Q: What does r2SCAN give for Sr2AuScO4 [I4/mcm]?
A: The density ρ is 6.04 g/cc, the E_hull (compound itself excluded from the hull) is 44 meV per atom and the cohesive energy is 5.54 eV per atom.

Task: estimate the r2SCAN+U result for Na3MgCo2O6 [C2].
Answer: magnetic moment 0.00 μ_B/atom

Task: estimate the r2SCAN+rVV10 with HSE06 band edges result for interstitial H in BaCu2GeSe4 [P3121] (remark: further charges may be stable).
Answer: ZPL (e⁻ capture at q = +1) 0.99 eV and reorganisation energy λ for electron capture by a centre of charge +1 0.92 eV

Task: estimate the r2SCAN result for Ba2AlTaO6 [Fm-3m] (at 300 K).
Answer: phonon frequency below which 50% of the heat is carried for a grain size of 100 nm 94 1/cm and phonon frequency below which 90% of the heat is carried for a grain size of 100 nm 335 1/cm

Q: What does r2SCAN+rVV10 give for AuH3SBr3 [Pc]?
A: The mean atoms-in-molecules (AIM) basin volume for Au is 21.1 Å^3, the mean atoms-in-molecules (AIM) basin volume for H is 5.2 Å^3, the mean atoms-in-molecules (AIM) basin volume for S is 24.6 Å^3 and the mean atoms-in-molecules (AIM) basin volume for Br is 33.7 Å^3.

Q: What does r2SCAN give for hcp yttrium [P6_3/mmc]?
A: The EFG Vzz (Y) is 0.79 ×10²¹ V/m² and the Y quadrupolar asymmetry parameter ηQ is 0.00.

Q: What does r2SCAN+rVV10 give for Fd-3m Ge(110) covered by P-4m2 AlInP2(100) [zincblende (110)] (remark: not checked against measurements)?
A: The valence band step from Ge to AlInP2 is -1.23 eV and the conduction band step from Ge to AlInP2 is 0.21 eV.

Task: estimate the r2SCAN+U result for Bi2NiGaO6 [R3].
Answer: ΔE_hull 91 meV per atom, density ρ 8.73 g/cc and SOC-corrected formation energy -1.329 eV per atom

Task: estimate the r2SCAN result for Ba2TiNbO6 [Fm-3m] (at a pressure of 2 GPa).
Answer: atomic volume 13.1 Å3/atom

When SnI4 (Pa-3) is measured, the cohesive energy is 1.91 eV per atom (heats of formation) and the formation enthalpy is -215.3 kJ/mol, or -0.4463 eV/atom (298.15 K). When SnI4 (cubic, Pa-3) is measured, the density is 4.46 g/cm³.
Task: estimate the r2SCAN+rVV10 result for SnI4 (tin(IV) iodide) [P-43m].
Answer: ΔE_hull 31 meV per atom, cohesive energy 2.23 eV per atom, density ρ 4.62 g/cc and SOC-corrected formation energy -0.368 eV per atom

Q: What does r2SCAN+rVV10 give for amorphous N36B35Si29 at 2.561 g/cm³ (remark: a learned potential made the glass)?
A: The Cahill-Watson-Pohl minimum thermal conductivity at T = 300 K is 1.5 W m-1 K-1, the high-temperature limit of the Cahill-Pohl minimum thermal conductivity is 2.2 W m-1 K-1, the longitudinal elastic wave speed is 9.37 km/s and the transverse sound velocity vt is 5.26 km/s.

Task: estimate the r2SCAN result for BaScPt2Zn [I-4m2].
Answer: ħω_p 3.39 eV, √⟨v_F²⟩ 4.25 ×10⁵ m/s, ρ·λ 19.5 ×10⁻¹⁶ Ω m², lowest Drude plasma frequency 3.16 eV, maximum Drude plasma frequency 3.80 eV and product of resistivity and electron mean free path along the most favourable axis 16.2 ×10⁻¹⁶ Ω m²

Q: What does r2SCAN give for CoNi3Si4 [Pm]?
A: The g(EF) is 0.25 per eV per atom.

Task: estimate the r2SCAN result for Ba3SrCa2W2O12 (011) [P1].
Answer: γ_surf 1.19 J/m2

Task: estimate the r2SCAN result for BaCa2Mg [I4/mmm].
Answer: Im ε_inter at ħω = 0.5 eV 85, Im ε_inter at ħω = 0.75 eV 35, Im ε_inter at ħω = 1 eV 27, Im ε_inter at ħω = 1.25 eV 18, Im ε_inter at ħω = 1.5 eV 12 and Im ε_inter at ħω = 2 eV 4.9

Q: What does r2SCAN give for CdMo6Se8 [R-3]?
A: The g(EF) is 0.65 per eV per atom.